| Crystal | Symmetry | Case | Theory | avg. 1NN radial relaxation around the defect (+ outward, − inward) [Å] | max. displacement of host atoms [Å] |
|---|---|---|---|---|---|
| Ti4IrRh | P4/mmm, tetragonal | V_Ti× (next to 1 Ir, 4 Rh and 9 Ti), simulation box of 24 atoms | r2SCAN | -0.025 | 0.076 |